{"formula": "Y4Rh2IrGa intermetallic", "sg": "P4/mmm", "xc": "r²SCAN", "remark": "metallic, and in good metals electrons carry most of the heat", "bulk over shear modulus": 2.98, "longitudinal sound speed [km/s]": 4.33, "transverse sound speed [km/s]": 2.08, "mean sound speed [km/s]": 2.34, "Debye temperature [K]": 254, "minimum lattice thermal conductivity [W/(m K)]": 0.63}
{"formula": "ordered PbBr0.5Cl1.5", "sg": "P3m1", "xc": "r2SCAN+rVV10", "formation energy [eV/atom]": -1.28}
{"formula": "LiYSe2", "sg": "R-3m", "case": "electrons", "xc": "r2SCAN with spin–orbit coupling", "Seebeck coefficient at 900 K (doping 1e+18 per cm³) [μV/K]": -663, "Seebeck coefficient at 900 K (doping 1e+19 per cm³) [μV/K]": -465, "Seebeck coefficient at 900 K (doping 1e+20 per cm³) [μV/K]": -271, "Seebeck coefficient at 900 K (doping 1e+21 per cm³) [μV/K]": -107}
{"formula": "copper silicide Cu5Si2", "sg": "P21/m", "xc": "r²SCAN", "volume [Å³/atom]": 12.3}
{"formula": "ScPdAgIn intermetallic", "sg": "F-43m", "xc": "r²SCAN", "interband ε2 (0.5 eV)": 71, "interband ε2 (0.75 eV)": 21, "interband ε2 (1 eV)": 16, "interband ε2 (1.25 eV)": 35, "interband ε2 (1.5 eV)": 20, "interband ε2 (2 eV)": 7.5}
{"formula": "TiNbAl intermetallic", "sg": "P63/mmc", "xc": "MS2", "volume [Å³/atom]": 16.6}
{"formula": "barium calcium aluminum oxide BaCaAl4O8", "sg": "P-31m", "xc": "r²SCAN", "elastic constant (C11) [GPa]": 229, "elastic constant (C12) [GPa]": 101, "elastic constant (C13) [GPa]": 54.7, "elastic constant (C33) [GPa]": 168, "elastic constant (C44) [GPa]": 53.6, "elastic constant (C15) [GPa]": 4.6}
{"formula": "potassium yttrium neptunium oxide K4YNp3O12", "sg": "C2/m", "xc": "r2SCAN+U", "net spin moment (with spin-orbit coupling) [μB per formula unit]": 1.90}
{"formula": "BaCuZnGa2 intermetallic", "sg": "I-4m2", "xc": "r²SCAN", "permittivity at 633 nm (ε1)": -5.1, "permittivity at 633 nm (ε2)": 15}
{"formula": "Cu2AsTe4", "sg": "P-42m", "xc": "r2SCAN+rVV10", "colour CIELAB (L*)": 67, "colour CIELAB (a*)": 0.00, "colour CIELAB (b*)": 7, "colour CIELAB (C*)": 7}
{"formula": "vaterite LuBO3", "sg": "C2/c", "case": "temperature: 300", "xc": "r²SCAN", "share of the heat-carrying phonons' scattering that is by four-phonon collisions at 300 K by the Boltzmann equation in r2SCAN [%]": 7.8, "free path beyond which half of the heat is carried at 300 K by the Boltzmann equation in r2SCAN [nm]": 76.2}
{"formula": "strontium cobalt boride SrCo4B4", "sg": "P42/n", "xc": "r²SCAN", "bulk modulus [GPa]": 199}